Calculated properties

1. Li₂TaO₃ [Immm]: r2SCAN meta-GGA energy above the ground-state hull 100 meV/atom, crystal binding energy relative to isolated atoms 5.84 eV per atom, total DOS at the Fermi energy 0.18 per eV per atom, bare Sommerfeld coefficient 2.58 mJ/(mol K²), ρ_calc 7.38 g cm⁻³, formation energy E_f calculated with spin–orbit coupling (SOC) -2.567 eV per atom
2. La₂In₂Ga [C2/m]: r2SCAN meta-GGA energy above the ground-state hull 55 meV/atom, crystal binding energy relative to isolated atoms 3.76 eV per atom, total DOS at the Fermi energy 0.61 per eV per atom, bare Sommerfeld coefficient 7.20 mJ/(mol K²), ρ_calc 6.56 g cm⁻³